DFT results

Q: What does revPBE give for KCN [Pmmn, orthorhombic] (remark: in the model cell's axes, which needn't be the real crystal's)?
A: The elastic tensor component C$_{11}$ is 20.9 GPa, the elastic tensor component C$_{12}$ is 4.3 GPa, the elastic tensor component C$_{13}$ is 11.0 GPa, the elastic tensor component C$_{33}$ is 29.6 GPa, the elastic tensor component C$_{44}$ is 1.0 GPa and the elastic tensor component C$_{66}$ is 4.8 GPa.

Q: What does DFT-PBEsol give for InSbSe$_{2}$ [P4/mmm, tetragonal] (remark: doubtful: the cell is unstable against strain in DFT)?
A: The elastic tensor component C$_{11}$ is 65.98 GPa, the elastic tensor component C$_{12}$ is 72.74 GPa, the elastic tensor component C$_{13}$ is 46.08 GPa, the elastic tensor component C$_{33}$ is 96.89 GPa and the elastic tensor component C$_{44}$ is 7.51 GPa.

Q: What does DFT-r2SCAN give for K$_{2}$CdSiSe$_{4}$ [I$\bar{4}$2m, tetragonal] (remark: doubtful: the cell is unstable against strain in DFT)?
A: The elastic tensor component C$_{11}$ is 33.45 GPa, the elastic tensor component C$_{12}$ is 29.35 GPa, the elastic tensor component C$_{13}$ is 20.66 GPa, the elastic tensor component C$_{33}$ is 64.08 GPa and the elastic tensor component C$_{44}$ is -20.87 GPa.

Task: estimate the GFN1-xTB (tight binding) result for Pd$_{7}$Te [Fm$\bar{3}$m, cubic].
Answer: elastic tensor component C$_{11}$ 165.2 GPa, elastic tensor component C$_{12}$ 166.3 GPa and elastic tensor component C$_{44}$ 24.83 GPa